Simulation summary

## EuMg<sub>3</sub>SiN<sub>4</sub> in I4<sub>1</sub>/a, No. 88
DFT-r2SCAN results
saturation magnetic polarisation J<sub>s</sub>: 0.73 T

## YCu2PuO2S2 in P4mm
DFT-r2SCAN results
saturation magnetic polarisation J<sub>s</sub>: 0.47 T

## La<sub>3</sub>Pt in Cmcm, No. 63
DFT-r2SCAN results
saturation magnetic polarisation J<sub>s</sub>: 0.004 T
spin polarization ratio at the Fermi level: 2 %

## CsCuCoBr<sub>5</sub> in P-1, No. 2
r²SCAN+U+rVV10 results
saturation magnetic polarisation J<sub>s</sub>: 0.099 T

## CrSn<sub>2</sub>F<sub>6</sub> in C2/c, No. 15
r²SCAN+U+rVV10 results
saturation magnetic polarisation J<sub>s</sub>: 0.35 T

## Rb<sub>4</sub>NaCe<sub>3</sub>S<sub>8</sub> in R-3m, No. 166
r²SCAN+rVV10 results
saturation magnetic polarisation J<sub>s</sub>: 0.026 T
spin polarization ratio at the Fermi level: 100 %